First-principles data

Q: What does r²SCAN give for W8B2C7 (R-3m)?
A: The unit-cell volume (hexagonal axes) is 521.7 Å³ and the number of atoms in the cell is 51.

Task: estimate the r²SCAN result for Mg2HgSTe2 (Imm2).
Answer: unit-cell volume 366.6 Å³ and number of formula units Z 2

Task: estimate the PBE result for byströmite (MgSb2O6).
Answer: unit-cell volume 209.6 Å³ and number of formula units Z 2

Task: estimate the LDA result for CuHg2GaTeS3 (P1).
Answer: unit-cell volume 184.1 Å³ and number of formula units Z 1

Task: estimate the r²SCAN result for Zr36CoAu17C18 (Amm2).
Answer: unit-cell volume (Z = 2) 2439 Å³ and volume per atom 16.94 Å³

Task: estimate the r²SCAN result for M'-YTaO4.
Answer: unit-cell volume (Z = 2) 147.2 Å³ and volume per atom 12.27 Å³

Q: What does r²SCAN give for K2Br (P63/mmc)?
A: The unit-cell volume is 295.8 Å³ and the number of atoms in the cell is 6.

Task: estimate the PBEsol result for SrCa3Mg8 (P3m1).
Answer: unit-cell volume 339.8 Å³ and number of atoms in the cell 12

Task: estimate the r²SCAN result for Sn4Ge2Se3Te3 (P2/m).
Answer: unit-cell volume (Z = 1) 334.0 Å³

Q: What does vdW-DF2 give for TaNi2Si2 (I4/mmm)?
A: The unit-cell volume is 137.0 Å³ and the number of atoms in the cell is 10.

Task: estimate the EAM (force field) result for TiCuAl4 (Cmme) (remark: doubtful: it relaxed to a cell whose proportions differ from the given one's by over 8%).
Answer: unit-cell volume 425.1 Å³ and number of formula units Z 4

Task: estimate the PET-OMAD-S (machine-learned potential) result for HfTiNbGa (Cmm2).
Answer: unit-cell volume 139.2 Å³, number of formula units Z 2 and volume per atom 17.40 Å³

Task: estimate the PET-OMat-S (machine-learned potential) result for Ni3Zn2Pt (C2/m).
Answer: unit-cell volume 150.3 Å³ and number of atoms in the cell 12

Task: estimate the PBEsol result for Sc4RhGa3 (P4/mmm).
Answer: unit-cell volume 141.3 Å³ and number of formula units Z 1

Task: estimate the PBEsol result for Y2TaNbO8 (P1).
Answer: unit-cell volume 140.8 Å³ and number of formula units Z 1

Task: estimate the BEEF-vdW result for Nd2AlNO3 (I4mm).
Answer: unit-cell volume 175.7 Å³ and number of formula units Z 2